Calculations on rhombohedral MgInSb (space group R3m) (biaxially strained by -1.2% in the (0001) plane) with r2SCAN yield a lattice parameter a of 4.393 Å, a unit-cell edge length c of 29.46 Å, a density ρ of 5.280 g/cc, an average nearest-neighbor distance ⟨dNN⟩ of 2.955 Å, a shortest bond length from Sb to its first coordination sphere of 2.923 Å and a longest Sb bond length in the first coordination shell of 3.237 Å.

Calculations on BaIrAgGe (space group P4/nmm) with r2SCAN yield a spectral width of the hyperbolic regime of 0.00 eV and an absorptive part ε2 of the interband dielectric function averaged from 800 to 2500 nm of 19.

With PET-OMat-S+D3(BJ) (machine-learned potential), we obtain for hexagonal In2ZnS4 (space group P-3m1) an E_f of -0.66 eV per atom.

Calculations on YSc2Te4 (space group C2/m) with r2SCAN+rVV10 yield an interband contribution to ε2 at 0.5 eV of 20, an interband contribution to ε2 at 0.75 eV of 7.4, an interband contribution to ε2 at 1 eV of 5.3, an interband contribution to ε2 at 1.25 eV of 2.7, an interband contribution to ε2 at 1.5 eV of 1.7 and an interband contribution to ε2 at 2 eV of 4.0.